Computed values

pyrochlore Lu2Ti2O7 by MACE-MPA-0 (machine-learned potential) → unit cell volume (Z = 8) 1010 Å³
rhombohedral Al3O3N in No. 166 by HSE06 → unit cell volume (hexagonal axes) 379.7 Å³, number of atoms in the cell 42
Ni3Al in Fm-3m by HSE06 → unit cell volume (16 atoms) 175.9 Å³
LiHfGeTaO6 in R3m by r2SCAN → unit cell volume (hexagonal axes, 30 atoms) 396.9 Å³, volume per atom 13.23 Å³
Ac3MgIr in R3m by PBEsol → unit cell volume (hexagonal axes) 2426 Å³, number of atoms in the cell 75, volume per atom 32.34 Å³
orthorhombic Tb3GaO6 in No. 36 by r2SCAN → unit cell volume (Z = 4) 537.2 Å³, volume per atom 13.43 Å³
orthorhombic CoB in No. 62 by PBE → unit cell volume (Z = 4) 61.91 Å³
Ir2BeSi in P4/mmm by PBEsol → unit cell volume (4 atoms) 47.16 Å³
orthorhombic Ca6CuAu2Bi3 in No. 71 by PBEsol+D3(BJ) → unit cell volume (Z = 2) 590.4 Å³, volume per atom 24.60 Å³
NaFePO4 in Cmcm by r2SCAN+U → unit cell volume 310.5 Å³, number of formula units Z 4
cubic HfTiTa4 in No. 216 by r2SCAN+rVV10+SOC → unit cell volume 458.9 Å³, number of formula units Z 4
rock-salt CaSe in Fm-3m by r2SCAN → unit cell volume (8 atoms) 209.0 Å³
C24H26N4S2 in P-1 by r2SCAN+rVV10 → unit cell volume (56 atoms) 509.0 Å³
NaMoO2 in C2/c by r2SCAN → unit cell volume (16 atoms) 171.5 Å³
perovskite BaSnO3 by PBEsol → unit cell volume 70.39 Å³, number of formula units Z 1
MgGaAlSnAs4 in I-4 by r2SCAN+rVV10 → unit cell volume (Z = 2) 397.6 Å³, volume per atom 24.85 Å³
rhombohedral Mg2IrAl3 in No. 166 by r2SCAN → unit cell volume (hexagonal axes) 298.6 Å³, number of atoms in the cell 18, volume per atom 16.59 Å³
GeSn2N4 in Pm by PET-OMat-S (machine-learned potential) → unit cell volume (14 atoms) 215.1 Å³, volume per atom 15.36 Å³
trigonal In4Te2SeS in No. 156 by LDA → unit cell volume 240.2 Å³, number of atoms in the cell 8, volume per atom 30.02 Å³
monoclinic Cs2MoO2S2 in No. 15 by PBEsol → unit cell volume (Z = 4) 788.3 Å³
orthorhombic NbHfTaC3 in No. 44 by LDA → unit cell volume (12 atoms) 133.3 Å³
orthorhombic Ba2Ca2LiZn in No. 38 by LDA (remark: doubtful: it relaxed to a cell whose proportions differ from the given one's by over 8%) → unit cell volume 394.4 Å³, number of atoms in the cell 12
hexagonal YMn6Sn6 in No. 191 by TPSS → unit cell volume (Z = 1) 225.2 Å³
L12 PdAu3 in No. 221 by rVV10 → unit cell volume (4 atoms) 71.16 Å³, volume per atom 17.79 Å³